DFT results

[PET-OMAD-S (machine-learned potential)] Ag2CdSiSe3Te (space group Cm), +3% biaxial strain in the (100) plane (remark: without LO-TO splitting): highest Γ-point phonon frequency = 372 cm⁻¹
[DFT-r2SCAN] F8 Mg1 Pd2 (space group No. 12): shear modulus = 26.2 GPa, Young's modulus = 68.9 GPa, transverse contraction ratio = 0.31, mass per unit volume = 4.77 g/cm^3, inverse volume compressibility = 56.9 GPa, universal anisotropy = 3.4
[r2SCAN+rVV10] Zr(0001)/LiGa(111) junction: work of separation W_sep = 1.95 J m⁻², shortest interfacial contact distance = 2.75 angstrom, contact potential difference Φ(Zr) − Φ(LiGa) = 1.22 eV
[DFT-r2SCAN] Mo1 Sn4 Zn1 (space group No. 140): shear modulus = 34.6 GPa, Young's modulus = 91.1 GPa, transverse contraction ratio = 0.32, mass per unit volume = 7.95 g/cm^3, inverse volume compressibility = 81.8 GPa, universal anisotropy = 2.2
[DFT-r2SCAN] Fe1 Ti5 Zn4 (space group No. 123): ⟨μ_spin(Fe)⟩ within atomic spheres = 1.64 μ_B
[r2SCAN+rVV10 with HSE06 band edges] Al4 Cd1 S1 Sb4 (space group No. 160), v(S) center, in the growth that favours it most: E_form (E_F at midgap) = 1.50 eV
[r2SCAN+rVV10 with HSE06 band edges] ThO2(110) deposited on cubic La2O3(110): hole barrier from ThO2 into La2O3 = -0.124 eV, electron barrier from La2O3 into ThO2 = 0.997 eV
[DFT-r2SCAN] F4 H3 Li1 (space group No. 167): calculated band gap E_g = 8.80 eV